DFT results

Calculations on In on the Mg site (InMg) (site 1 of 3) in SrMg6Ga2 in P4/mmm, No. 123 (1 in every 24 substituted) with PBEsol yield a near-Fermi-level density of states (DOS, window half-width ≈ 0.4 eV) of 0.395 states/eV per atom.
With r2SCAN, we obtain for the (111) surface of Co2NbSn in Fm-3m (ending in half a plane of Sn over Co) a WF of 4.55 eV.
Calculations on AuAlS2 in Ibam with r2SCAN+rVV10 yield a K/G of 1.74, a longitudinal speed of sound of 3.18 km/s, a shear wave velocity of 1.82 km/s, an average speed of sound of 2.02 km/s, a Debye temperature θD of 217 K and a glass limit of κ_lat of 0.49 W/m-K.
Calculations on Ru2TiIn in P4/mmm with r2SCAN yield an imaginary part of the interband dielectric function at 0.5 eV of 33, an imaginary part of the interband dielectric function at 0.75 eV of 15, an imaginary part of the interband dielectric function at 1 eV of 12, an imaginary part of the interband dielectric function at 1.25 eV of 12, an imaginary part of the interband dielectric function at 1.5 eV of 17 and an imaginary part of the interband dielectric function at 2 eV of 27.
With r2SCAN, we obtain for LiHf3AlC4 in R3m, No. 160 a total magnetic moment per atom of 0.00 μ_B/atom.
With PBE0, we obtain for the Si-Cl pair (SiZr–ClO) in baddeleyite (ZrO2) (remark: the host may rearrange around Cl_O–Si_Zr(+3)) a transition level (3+/+) above Ev of 0.88 eV.
With PET-MAD-S 1.6 (machine-learned potential), we obtain for PbGe2Br6 in C2/m, No. 12 a G_Hill of 2.22 GPa, a VRH Young's modulus of 5.41 GPa, a Hill-averaged Poisson ratio of 0.220, a longitudinal acoustic velocity (polycrystalline average) of 1.372 km/s, a polycrystalline transverse sound velocity of 0.823 km/s and a θD from the mean sound velocity of 75.17 K.
With r2SCAN+rVV10, we obtain for a-Te-Sb-Se (36 at.% Sb and 25 at.% Se, balance Te) (remark: a learned potential made the glass) a high-frequency dielectric constant of 17.0 and a zero-frequency dielectric constant of 53.0.
With PET-OMat-S (machine-learned potential), we obtain for LuCu2GaS4 in I-4 (remark: without LO-TO splitting) a highest-frequency Γ mode without LO–TO splitting of 326 cm⁻¹.
Calculations on Sc5Co4Au in P4/mmm with r2SCAN yield a total magnetic moment per atom of 0.00 μ_B/atom.
Calculations on the C 1s core level of 6H-SiC with HSE06 yield an EB referred to the valence-band maximum (VBM) of 280.83 eV.
With r2SCAN+rVV10, we obtain for SnBi2Se in P2_1/m, No. 11 a 450 nm reflectance of 52 %, a 550 nm reflectance of 53 %, a 633 nm reflectance of 54 % and a 650 nm reflectance of 56 %.
Calculations on MgS2 in Pa-3 (at 600 K) with r2SCAN yield a third-order force as a percentage of the second-order force for classical thermal displacements of 26, a percent of heat-carrying phonon scattering due to four-phonon processes of 14 and a percentage contribution of tunneling to thermal conductivity of 8.
Calculations on Mn2PdAu2 in C2/m with r2SCAN yield an average volume per atom of 15.9 A^3/atom.
Calculations on YPt2Ga2 in P4/nmm with r2SCAN yield a real part ε1 of the complex permittivity for 633 nm light of -6.0 and an imaginary part of the dielectric function at 633 nm of 13.
With r2SCAN, we obtain for Pd5Si2F2 in P1, No. 1 a density of 7.25 g/cm3, an E_hull (compound itself excluded from the hull) of 99 meV atom⁻¹, an E_coh of 4.76 eV atom⁻¹ and a total density of states (TDOS) at EF of 0.27 per eV per atom.
With LDA, we obtain for IrPdZnGa in F-43m a near-Fermi-level density of states (DOS, window half-width ≈ 0.2 eV) of 0.394 states/eV per atom and an average Fermi velocity of 6.183 10⁵ m/s.
Calculations on Ag2MgI4 in P-42m, No. 111 with GFN1-xTB (tight binding) yield a softest optical mode frequency at q = 0 (negative if unstable) of 38.49 cm⁻¹.
Calculations on Fe2MnGa in Immm, No. 71 with r2SCAN yield an average volume per atom of 12.8 A^3/atom.
Calculations on Sr4Cu2O7 in P2_1/c, No. 14 with r2SCAN + spin-orbit coupling (remark: The undoped crystal's own electrons and holes change the coefficient by 10 μV/K or more up to 10¹⁹ per cm³ at 900 K, and the second set's often at heavier doping and lower temperature too. Those values hang on the gap, and on giving electrons and holes the same relaxation time. r2SCAN usually makes a gap too narrow) yield a relaxation-time-normalized conductivity at 600 K (undoped, second-highest principal value) of 0.00022 ×10¹⁸ per Ω m s, a relaxation-time-normalized conductivity at 900 K (undoped, second-highest principal value) of 0.0090 ×10¹⁸ per Ω m s, an undoped σ/τ along the least conducting axis at 600 K of 0.00015 ×10¹⁸ per Ω m s and an undoped σ/τ along the least conducting axis at 900 K of 0.0065 ×10¹⁸ per Ω m s.
With PET-MAD-S 1.6 (machine-learned potential), we obtain for Lu3AlC2F4 in Cm (remark: without LO-TO splitting) a highest-frequency Γ mode without LO–TO splitting of 664 cm⁻¹.
With r2SCAN, we obtain for EuRhF6 in Fm-3m, No. 225 an energy above the convex hull of 77 meV atom⁻¹, an E_coh of 4.44 eV atom⁻¹ and a density of 4.12 g/cm3.
Calculations on Y2Te3 in C2/m, No. 12 with HSE06 yield a calculated band gap Eg of 1.13 eV.
With r2SCAN+rVV10, we obtain for Cd3TeSe2 in Fdd2, No. 43 a F_vib(50 K) of 20 meV atom⁻¹, a F_vib(100 K) of 12 meV atom⁻¹, a F_vib(200 K) of -18 meV atom⁻¹, a F_vib(298 K) of -58 meV atom⁻¹, a F_vib(600 K) of -228 meV atom⁻¹ and a F_vib(1000 K) of -513 meV atom⁻¹.
Calculations on HfZnPd6 in P4/mmm, No. 123 with HSE06 (remark: doubtful: it includes the strain energy of another functional's geometry) yield an enthalpy of formation of -0.75 eV atom⁻¹.
With r2SCAN+rVV10, we obtain for the neutral Ag vacancy (VAg) in Ag2HgGeTe2Se2 in C2, No. 5 a change in net spin moment caused by a single vacancy of 0.00 μ_B.
With PBEsol, we obtain for Rb2CrF4 in I4/mmm, No. 139 a total magnetic moment per atom of 0.57 μ_B/atom.
Calculations on SrZn2Sb2 in Amm2 with r2SCAN+rVV10 yield a ρλ along the worst axis of 580 ×10⁻¹⁶ Ω m².
With r2SCAN, we obtain for CuFeAlSe4 in P4122 an average partial charge on copper by Bader partitioning of 0.48 e, an average partial charge on iron by Bader partitioning of 0.93 e, an average partial charge on aluminum by Bader partitioning of 2.23 e and an average partial charge on selenium by Bader partitioning of -0.91 e.
With r2SCAN, we obtain for Mg3NiPd2In3 in P-62m, No. 189 a volume-normalized absorption cross section of a small nanosphere in water (400–700 nm) of 18 μm²/μm³ and a volume-normalized absorption cross section of a small nanosphere in water (700–1350 nm) of 3.6 μm²/μm³.
Calculations on HgBeTe2 in Pmc2_1, No. 26 with r2SCAN+rVV10 (remark: without LO-TO splitting) yield a highest-frequency Γ mode without LO–TO splitting of 469 cm⁻¹.
With CAM-B3LYP, we obtain for AgCuAl2Te4 in I-4, No. 82 (under biaxial strain of +1% in the (100) plane) a calculated band gap Eg of 4.50 eV.